First-principles data

DFT (PBE) run on perovskite NiO3Sm in Pnma, No. 62 finished: volume of the conventional unit cell = 223.2 Å³, number of formula units Z = 4
MACE-MPA-0 (machine-learned potential) run on Sb2SrZn2 in P-3m1, No. 164 finished: volume of the conventional unit cell (Z = 1) = 139.7 Å³
DFT (r2SCAN) run on Hg4S3Se2Zn in R3m, No. 160 finished: volume of the conventional unit cell (hexagonal axes) = 780.2 Å³, number of formula units Z = 3
DFT (PBE) run on MoN2Ti in R-3m, No. 166 finished: volume of the conventional unit cell (hexagonal axes) = 118.9 Å³, number of atoms in the cell = 12
DFT (PBEsol) run on Au2InAlS2Se2 in P1 finished: volume of the conventional unit cell (8 atoms) = 185.0 Å³
DFT (PBEsol) run on Y3ZnGa2 in P-3m1 finished: volume of the conventional unit cell = 262.2 Å³, number of atoms in the cell = 12, volume per atom = 21.85 Å³
DFT (PBEsol) run on AuCu in Pm-3m finished: volume of the conventional unit cell = 28.36 Å³, number of formula units Z = 1
MS2 run on alpha-AlH6Li3 finished: volume of the conventional unit cell (hexagonal axes, Z = 6) = 510.7 Å³, volume per atom = 8.512 Å³
DFT-LDA run on fcc Sb finished: volume of the conventional unit cell (4 atoms) = 105.5 Å³
DFT (r2SCAN) run on B2 ScCu in Pm-3m finished: volume of the conventional unit cell = 33.90 Å³, number of atoms in the cell = 2, volume per atom = 16.95 Å³
MACE-MPA-0 (machine-learned potential) run on Ge6Nb2Ta in C222, No. 21 finished: volume of the conventional unit cell = 292.9 Å³, number of formula units Z = 2, volume per atom = 16.27 Å³
DFT (PBEsol) run on Ag2Al2SSe2Te in P1, No. 1 finished: volume of the conventional unit cell = 194.9 Å³, number of formula units Z = 1, volume per atom = 24.37 Å³
r²SCAN+U run on Mo2O26W4Y5 in P1, No. 1 finished: volume of the conventional unit cell = 1082 Å³, number of atoms in the cell = 74, volume per atom = 14.62 Å³
DFT (r2SCAN) run on Nb2Sr in Pmma, No. 51 finished: volume of the conventional unit cell = 2329 Å³, number of atoms in the cell = 78, volume per atom = 29.86 Å³
MACE-MPA-0 (machine-learned potential) run on Cu7InO4 in P2/m, No. 10 finished: volume of the conventional unit cell (12 atoms) = 170.9 Å³
r²SCAN+SOC run on Ba2Sn4TlZn3 in P-4m2, No. 115 finished: volume of the conventional unit cell = 271.8 Å³, number of formula units Z = 1